Simulation summary

MS-B86bl run on Cu₃SbSe₄ [#31], Te substitutional on Se (site 1 of 3), sublattice concentration 1/16 (remark: doubtful: it includes the strain energy of another functional's geometry) finished: ΔE_sub = 0.21 eV